1. In$_2$FeTe$_4$ (#121): r²SCAN+rVV10 mean Bader charge on iron atoms 0.73 e, mean Bader charge on indium atoms 0.80 e, mean Bader charge on tellurium atoms -0.58 e
2. alpha-MoCuO$_4$: r²SCAN elastic modulus c$_{24}$ -10.6 GPa, elastic modulus c$_{25}$ 0.2 GPa, elastic modulus c$_{26}$ 3.5 GPa, elastic modulus c$_{34}$ 2.4 GPa, elastic modulus c$_{35}$ -0.5 GPa, elastic modulus c$_{36}$ 0.0 GPa
3. NpLiCsBr$_5$ (#2): r²SCAN+rVV10 magnitude of the Np spin magnetic moment with spin-orbit coupling 3.62 μ_B, net spin magnetisation including spin-orbit coupling 3.88 μB per formula unit
4. Zn$_2$CaBa (#26): r²SCAN energy above hull (E$_{hull}$) 51 meV/atom, cohesive energy of the solid 1.95 eV atom⁻¹, volumetric mass density 3.97 g/cc
5. Bi$_8$Pt$_3$Co (#10): r²SCAN+rVV10 R(450 nm) 63 %, R(550 nm) 61 %, R(633 nm) 60 %, R(650 nm) 60 %
6. Rh$_5$Mg$_4$Ge (#123): r²SCAN CIELAB lightness 79, a* -2, b* 7, C* value in CIELAB color space 7
7. WEuBa$_2$O$_6$ (#148): r²SCAN calculated E$_g$ (with SOC) 0.00 eV
8. Fm-3m NdTe(100) on Pm-3m LaSn3(100): r²SCAN+rVV10 separation work 1.22 J m-2, closest atomic contact across the interface 3.20 Å, work function of NdTe minus that of LaSn$_3$ -0.86 eV
9. GaCd$_2$CuS$_4$ (#8): r²SCAN energy above hull (E$_{hull}$) 74 meV/atom, cohesive energy of the solid 3.27 eV atom⁻¹, volumetric mass density 4.62 g/cc
10. Ni$_3$PtSr$_2$ (#166): HSE mean density of states in a window of roughly ±0.2 eV centred on E$_F$ 0.351 states/eV per atom
11. AgAuCl6 (C2/m): r²SCAN+rVV10 shifted to the HSE06 gap calculated absorption onset relative to the band gap 0.63 eV, direct absorption edge (α = 10 μm⁻¹) 2.46 eV, direct absorption coefficient at 589 nm 0.46 per μm, ideal solar cell efficiency η (thickness L = 0.5 μm, direct absorption) 14.6 %
12. Ru$_3$VTi$_2$ (#123): r²SCAN absorptive part of the interband relative permittivity at 3 eV 30, absorptive part of the interband relative permittivity at 5 eV 14
13. GaRuCd (#63): mBEEF mean density of states in a window of roughly ±0.2 eV centred on E$_F$ 0.354 states/eV per atom
14. Au$_2$Ca$_5$O$_8$ (#139): MACE-MPA-0 (machine-learned potential) heat of formation -2.2 eV atom⁻¹
15. SnCdCu$_2$TeSe$_3$ (#8): r²SCAN+rVV10 average phonon frequency ⟨ω⟩ 130 cm-1, first-moment Debye temperature 248 K, largest frequency gap in the phonon band structure 8 cm-1, E$_{ZPE}$ 24.1 meV/atom, specific isochoric heat capacity c$_v$ at T = 298 K 0.265 J/g·K
16. TlTh$_2$ (#140): r²SCAN ρ (I ∥ a) at room temperature 55 uOhm cm, resistivity parallel to c at room temperature 33 uOhm cm